Computed values

We ran r2SCAN+rVV10 on SrLaO2(O2) [Cm] and found that its volume of the conventional unit cell is 195.2 Å³ and its number of formula units Z is 2. We ran DFT-PBEsol on hexagonal VB$_{2}$ and found that its cell volume V (Z = 1) is 22.99 Å³ and its volume per atom is 7.662 Å³.